First-principles data

Q: What does DFT-r2SCAN give for the (131) face of LiIn2Ga4 [Fmmm, #69]?
A: The γ_surf is 0.60 J/m2.